Calculated properties

ReNbGdB₆ (Pmma) by DFT-r2SCAN -> net spin moment 0.0 μ_B/atom